Computed values

| crystal | symmetry | functional | remark | result |
|---|---|---|---|---|
| TiHfCl4 | Pmmn | r2SCAN+rVV10 | - | unit cell volume 239.8 Å³; number of formula units Z 2; volume per atom 19.98 Å³ |
| ZnAg2 | C2/m | r²SCAN | - | volume of the unit cell (12 atoms) 193.7 Å³ |
| Bi2MnY6 | P-62m | r²SCAN | - | unit cell volume 263.3 Å³; number of formula units Z 1; volume per atom 29.26 Å³ |
| Cu4Si | Cmmm | GGA-PBEsol | - | cell volume V (10 atoms) 126.8 Å³ |
| Al6Eu2CaGe6 | P-31m | GGA-PBEsol | - | cell volume V (15 atoms) 319.3 Å³; volume per atom 21.29 Å³ |
| Ir2LaB2C | I4/mmm | GGA-PBEsol | - | unit-cell volume 154.6 Å³; number of atoms in the cell 12 |
| AgInSe2 | Pmn21 | r²SCAN | - | unit cell volume 227.1 Å³; number of atoms in the cell 8 |
| Ca2SrTe3 | P-3m1 | r²SCAN | - | unit-cell volume (Z = 1) 205.0 Å³; volume per atom 34.16 Å³ |
| AlScGaIn3P6 | C2 | MS0 | - | unit cell volume 579.0 Å³; number of formula units Z 2 |
| C49 HfSi2 | Cmcm | GGA-PBEsol | - | cell volume V 191.8 Å³; number of formula units Z 4; volume per atom 15.99 Å³ |
| Sr3SSe2 | Immm | PBEsol+D3(BJ) | - | unit-cell volume (Z = 2) 333.7 Å³ |
| Bi2SnCaO8 | Imm2 | MACE-MPA-0+D3(BJ) (machine-learned potential) | - | volume of the unit cell 678.2 Å³; number of formula units Z 4 |
| Heusler AlTaNi2 | - | GGA-PBEsol | - | unit-cell volume 207.5 Å³; number of formula units Z 4; volume per atom 12.97 Å³ |
| Pb7O7BBr3 | C2/c | B3LYP | it relaxed far from the starting structure | cell volume V 3485 Å³; number of formula units Z 8 |
| PtAl4Ga | P4/mmm | PET-OMat-S (machine-learned potential) | - | unit cell volume 107.9 Å³; number of formula units Z 1 |
| GaYCs2Br6 | P2_1/c | r2SCAN+rVV10 | - | cell volume V (20 atoms) 742.6 Å³; volume per atom 37.13 Å³ |